Within PBE+D3(BJ), a two-dimensional crystal of rhombohedral dibismuth tritelluride (R-3m) (number of layers: 3) is found to have a cleaving energy of 0.46 J/m².

Within PBE+D3(BJ), a two-dimensional crystal of monoclinic In₃Se₂S (Cm) (1 ML) is found to have a cleaving energy of 0.30 J/m².

A two-dimensional crystal of tetradymite-type Bi₂Se₂Te (number of layers: 2) was studied in PBE+D3(BJ), where its cleaving energy equals 0.43 J/m².

Within SevenNet-l3i5+D3(BJ) (machine-learned potential), a two-dimensional crystal of monoclinic Sn₂S₃Se (Cm) (number of layers: 2) is found to have a cleaving energy of 0.33 J/m².

Within PET-OMat-S+D3(BJ) (machine-learned potential), a two-dimensional crystal of rhombohedral cadmium dichloride (R-3m) (number of layers: 4) is found to have a cleaving energy of 0.20 J/m².

Within LDA, a sheet of PbSnO2 (P4mm) (2 layers) is found to have a cleaving energy of 0.60 J/m².

A two-dimensional crystal of α-germanium(II) selenide (number of layers: 2) was studied in rev-vdW-DF2 (remark: doubtful), where its cleaving energy equals 0.47 J/m².

A two-dimensional crystal of monoclinic aluminium trichloride (C2/m) (number of layers: 2) was studied in r2SCAN+D4, where its cleaving energy equals 0.16 J/m².

A sheet of SnGeSSe (Pm) (1 layer) was studied in rVV10, where its cleaving energy equals 0.46 J/m².

Within PET-OMat-S+D3(BJ) (machine-learned potential), a sheet of Hf2ZrS6 (C2/m) (2 layers) is found to have a cleaving energy of 0.43 J/m².

Within PBE+D3(BJ), a sheet of BaSnF4 (P4/nmm) (2 layers) is found to have a cleaving energy of 0.27 J/m².

Within LDA, a sheet of HfTe2 (P-3m1) (4 layers) is found to have a cleaving energy of 0.33 J/m².